At the PBE level, β-cristobalite-type GeO$_{2}$ (space group I$\bar{4}$2d) shows a cell volume (12 atoms) of 201.2 Å³.
At the r2SCAN level, BaFe$_{6}$Co$_{6}$Sn$_{6}$ (space group P$\bar{3}$) shows a unit-cell volume (19 atoms) of 338.0 Å³.
At the PBEsol level, tetragonal PtS shows a unit cell volume of 73.27 Å³ and a number of formula units Z of 2.
According to HSE06, Ag2HfWO6 (space group Fm-3m) has a cell volume V of 501.6 Å³ and a number of formula units Z of 4.
At the vdW-DF-C09 level, CdScRhPt (space group F$\bar{4}$3m) shows a unit-cell volume of 263.2 Å³ and a number of atoms in the cell of 16.
At the PBEsol level, Ag$_{2}$TaNbO$_{6}$ (space group P4/m) shows a unit cell volume of 119.7 Å³ and a number of formula units Z of 1.
According to SevenNet-0 (machine-learned potential), USbBi (space group P4/nmm) has a unit-cell volume (Z = 2) of 172.8 Å³.
According to r2SCAN, Fr$_{2}$PdBr$_{6}$ (space group Fm$\bar{3}$m) has a unit-cell volume (36 atoms) of 1307 Å³ and a volume per atom of 36.31 Å³.
According to HSE06, Ga4SbP3 (space group P63mc) has a conventional cell volume of 355.7 Å³ and a number of formula units Z of 2.
According to rev-vdW-DF2, TaReS$_{2}$Te$_{2}$ (space group P$\bar{6}$m2) has a volume of the unit cell (6 atoms) of 128.8 Å³.
According to MACE-MPA-0 (machine-learned potential), Ir$_{2}$PdNiGe$_{4}$ (space group Pm) has a volume of the conventional unit cell (Z = 1) of 123.9 Å³.
According to PBEsol, Ag (space group Fm-3m) (remark: doubtful) has a unit cell volume of 66.52 Å³ and a number of atoms in the cell of 4.
At the EAM (force field) level, PtAu (space group Pmmn) shows a unit-cell volume of 68.26 Å³ and a number of formula units Z of 2.
At the PBEsol level, AgCu (space group P4/mmm) shows a volume of the conventional unit cell (Z = 1) of 28.11 Å³.
According to PBE, Sr$_{2}$Fe$_{2}$OS$_{2}$F$_{2}$ (space group I4/mmm) has a unit-cell volume of 296.7 Å³, a number of atoms in the cell of 18 and a volume per atom of 16.48 Å³.
According to AM05, Ge$_{5}$Si$_{3}$ (space group P3m1) has a unit cell volume of 175.0 Å³ and a number of atoms in the cell of 8.
According to PBEsol, Fe$_{13}$Mn$_{3}$ (space group P4/mmm) has a unit-cell volume (Z = 1) of 172.0 Å³ and a volume per atom of 10.75 Å³.
According to TPSS, Ni$_{4}$CuIn$_{5}$ (space group P4/m) has a volume of the unit cell (Z = 1) of 153.8 Å³.
At the r2SCAN level, Li$_{3}$TaSSe$_{3}$ (space group R3m) shows a cell volume V (hexagonal axes) of 720.3 Å³, a number of formula units Z of 3 and a volume per atom of 30.01 Å³.
According to HISS, CoPdNi$_{2}$ (space group R3m) (remark: doubtful: the cell isn't fully relaxed) has a unit cell volume (hexagonal axes, 12 atoms) of 155.5 Å³.
At the r2SCAN level, Au2CdIn (space group Pm) shows a unit-cell volume of 81.84 Å³ and a number of atoms in the cell of 4.
According to r2SCAN+U, MnIrAsO$_{6}$ (space group P$\bar{3}$1c) has a unit cell volume (18 atoms) of 193.1 Å³.
According to PBEsol, Na6SiWO8 (space group P2) has a volume of the unit cell of 187.5 Å³ and a number of formula units Z of 1.
According to r2SCAN, LiSr$_{2}$Ag (space group Fm$\bar{3}$m) has a unit cell volume (16 atoms) of 521.6 Å³.